Simulation summary

| compound | symmetry | functional | result |
|---|---|---|---|
| Pt2Ge | I4/mmm | DFT (PBEsol) | unit cell volume (6 atoms) 98.62 Å³ |
| chalcopyrite AgAlTe2 | - | revTPSS | unit cell volume (Z = 4) 487.2 Å³; volume per atom 30.45 Å³ |